compound, space group, functional, result
orthorhombic ordered Cd0.75Mg0.25O, "Pmmm, no. 47", DFT-r2SCAN, unit cell volume (8 atoms) 98.74 Å³
monoclinic BeInSiN3, "Cc, no. 9", DFT-r2SCAN, unit cell volume 246.2 Å³; number of atoms in the cell 24
rhombohedral BiPa3S8, "R-3m, no. 166", r2SCAN+rVV10, "unit cell volume (hexagonal axes, 36 atoms) 1103 Å³"
t-HfO2, -, DFT-HSE06, unit cell volume (Z = 2) 65.14 Å³
cubic LuCu6Se8, "Fm-3m, no. 225", DFT-r2SCAN, unit cell volume 1566 Å³; number of formula units Z 4
hexagonal FeCl3, "P63/mcm, no. 193", r2SCAN+rVV10, unit cell volume 188.1 Å³; number of atoms in the cell 8; volume per atom 23.51 Å³
NaCl-type SnSe, -, r2SCAN+rVV10, unit cell volume 214.2 Å³; number of formula units Z 4
orthorhombic LiMgZnCoMn2O8, "Cmc21, no. 36", r2SCAN+U, unit cell volume (56 atoms) 539.3 Å³; volume per atom 9.630 Å³